MgCd2Te3 in Cc, bands: hse06, direction: fastest, kelvin: 300, field: 100, length: 50, mass: 0.16; ensemble Monte Carlo (on r2SCAN's valleys corrected by HSE06, with an input set by hand) (remark: with an input chosen by hand); electron ⟨v⟩ over the first 50 nm travelled at F = 100 kV/cm 2.52 10⁷ cm/s; electron mobility parallel to the electric field (Monte Carlo) 510 cm2/V·s